First-principles data

formula & space group & system & method & remark & result & lab value \\
\hline
Mg$_2$ZnNiO$_4$ & No. 10 & - & r2SCAN+U & - & Weiss temperature 0.35 K & - \\
CuNiGa$_2$S$_4$ & No. 7 & double counting: fixed, bands: pbesol, kelvin: 600 & PBEsol+DMFT at 600 K with a fixed double counting & - & magnetic-ion PDOS normalized to the total DOS at the poorer DMFT gap edge (0 when the gap is absent or determined by a wide band) 0.00 % & - \\
Ti$_5$AgZn$_6$ & No. 71 & - & DFT-r2SCAN & - & minimum Ti–Zn interatomic distance 2.71 angstrom; minimum Ag–Zn interatomic distance 2.72 angstrom & - \\
Ba2GaAl & R3m & +1.5% biaxial strain in the (0001) plane & DFT-HSE06 & - & lowest zone-centre optic mode frequency (negative when imaginary) 52.56 cm^-1 & - \\
Ge$_4$PbC$_3$ & No. 156 & with the lattice vectors of Ge$_4$SnC$_3$ & GFN1-xTB (tight binding) & - & lowest zone-centre optic mode frequency (negative when imaginary) 37.53 cm^-1 & - \\
C$_{15}$H$_{17}$Br$_2$FeN$_2$O$_3$ & No. 2 & - & r2SCAN+rVV10 & - & formation energy per atom -0.19 eV/atom & - \\
MgPd$_6$In$_3$ & No. 11 & - & DFT-r2SCAN & - & average Bader volume of Mg 5.6 Å^3; average Bader volume of Pd 18.7 Å^3; average Bader volume of In 15.8 Å^3 & - \\
Ba$_2$AlGe$_2$ & No. 72 & - & DFT-r2SCAN & - & magnetization M 0.00 μB/atom & - \\
Sc$_3$ZnGa$_3$Ge$_2$ & No. 189 & - & DFT-r2SCAN & - & magnitude of C$_Q$(Zn) 5.62 MHz; frequency of the uppermost Zn NQR line 1.69 MHz; Ga-site V$_{zz}$ -3.00 ×10²¹ V/m²; EFG asymmetry (Ga) 0.34; magnitude of C$_Q$(Ga) 12.4 MHz; frequency of the uppermost Ga NQR line 6.32 MHz & - \\
MnGaGe & P4/nmm & -3.6% biaxial strain in the (100) plane, other dimensions held & DFT-r2SCAN & - & lowest zone-centre optic mode frequency (negative when imaginary) 91.35 cm^-1 & - \\
Ga$_3$SiCN$_3$ & No. 156 & - & DFT-r2SCAN & - & magnetization M 0.00 μB/atom & - \\
Pt$_6$ZnAl & No. 123 & - & DFT-r2SCAN & - & calculated energy gap including spin-orbit interaction 0.00 eV & - \\
La$_{12}$ZnSn$_3$ & No. 123 & - & DFT-r2SCAN & metallic, and in good metals electrons carry most of the heat & ratio of bulk to shear moduli (K/G) 1.97; longitudinal wave velocity 3.17 km s⁻¹; transverse speed of sound 1.74 km s⁻¹; Debye sound velocity v$_D$ 1.94 km s⁻¹; Debye temperature θ$_D$ 182 K; minimum lattice thermal conductivity κ$_{min}$ 0.37 W/(m·K) & - \\
Sr2TiO(PO4)2 & Cc & O vacancy, site 4a at 0.0 0.21 0.0 & r2SCAN with HSE06 band edges & further charges may be stable & transition level ε(2+/1+) measured from the VBM 3.33 eV; transition level ε(2+/1+) measured down from the CBM 1.21 eV & - \\
Hf$_2$Pt$_2$GaSb & No. 122 & - & HSE06 + SOC & - & intrinsic conductivity normalised by the relaxation time τ at 600 K 6.3e-05 ×10¹⁸ per Ω m s; intrinsic conductivity normalised by the relaxation time τ at 900 K 0.0059 ×10¹⁸ per Ω m s & - \\
CrSnO$_4$ & No. 119 & - & r2SCAN+U & - & Cr-site V$_{zz}$ -9.12 ×10²¹ V/m²; EFG asymmetry (Cr) 0.00; magnitude of C$_Q$(Cr) 33.1 MHz; frequency of the uppermost Cr NQR line 16.5 MHz; Sn-site V$_{zz}$ 10.8 ×10²¹ V/m²; EFG asymmetry (Sn) 0.00 & - \\
CuPuCl$_4$ & No. 15 & - & r2SCAN+rVV10 & - & Pu spin moment magnitude (with SOC) 4.55 Bohr magnetons; net spin magnetisation including spin-orbit coupling 4.86 μB per formula unit & - \\
TiRhIrAl & No. 216 & - & DFT-r2SCAN & - & saturation magnetization 0.17 T; P(E$_F$) 25 % & - \\
fluorite zirconium dioxide & - & - & HSE06+D3 & - & formation energy per atom -3.61 eV/atom & ZrO2 (phase not stated): formation enthalpy = -1098 kJ/mol (298.15 K) \\
RaMn$_2$O$_3$ & No. 71 & - & r2SCAN+U & - & hole mass along the a-axis 0.70 m_e; hole mass along the b-axis 3.9 m_e; effective hole mass along the crystallographic c axis 20 m_e & - \\
SrRu$_2$Zn$_2$C & No. 123 & - & DFT-r2SCAN & - & minimum Ru–C interatomic distance 2.05 angstrom; minimum Ru–Zn interatomic distance 2.58 angstrom; minimum Sr–C interatomic distance 2.86 angstrom & - \\
CsVSeS$_2$ & No. 2 & - & r2SCAN+rVV10 & - & convex hull distance ΔE$_{hull}$ 4 meV per atom; cohesive energy per atom 4.09 eV/atom; crystallographic density D$_x$ 3.90 g/cm^3 & - \\
WC-type molybdenum monocarbide & - & - & PBEsol+DMFT at 600 K with a fixed double counting & - & magnetic-ion PDOS normalized to the total DOS at the poorer DMFT gap edge (0 when the gap is absent or determined by a wide band) 0.00 % & - \\
C$_6$H$_{17}$SbN$_2$O$_5$ & No. 2 & - & MACE-MPA-0+D3(BJ) (machine-learned potential) & - & bulk modulus 17 GPa & - \\